{"formula": "ZrHfS6", "sg": "Pm", "xc": "r²SCAN+rVV10 and r²SCAN", "remark": "signs depend on the cell's orientation", "piezoelectric strain tensor component d31 [pC/N]": 0.0, "piezoelectric strain tensor component d32 [pC/N]": -0.1, "piezoelectric strain tensor component d33 [pC/N]": 0.5, "piezoelectric strain tensor component d35 [pC/N]": -0.3}
{"formula": "Ga3AsTeSe2", "sg": "Cm", "xc": "r²SCAN+rVV10 and r²SCAN", "remark": "signs depend on the cell's orientation", "piezoelectric strain tensor component d31 [pC/N]": -0.2, "piezoelectric strain tensor component d32 [pC/N]": 1.8, "piezoelectric strain tensor component d33 [pC/N]": 0.8, "piezoelectric strain tensor component d35 [pC/N]": -2.1}
{"formula": "åkermanite-type CoSr2Si2O7", "xc": "r²SCAN+U and HSE06", "remark": "signs depend on the cell's orientation", "piezoelectric strain tensor component d14 [pC/N]": 1.1, "piezoelectric strain tensor component d36 [pC/N]": -1.9}
{"formula": "Ta7NdO19", "sg": "P-6c2", "xc": "DFT-r2SCAN", "remark": "signs depend on the cell's orientation", "piezoelectric strain tensor component d22 [pC/N]": 2.6}
{"formula": "Cd4MgO5", "sg": "I-4", "xc": "DFT-r2SCAN", "remark": "signs depend on the cell's orientation", "piezoelectric strain tensor component d14 [pC/N]": 19.8, "piezoelectric strain tensor component d15 [pC/N]": 14.6, "piezoelectric strain tensor component d31 [pC/N]": 7.3, "piezoelectric strain tensor component d36 [pC/N]": 18.3}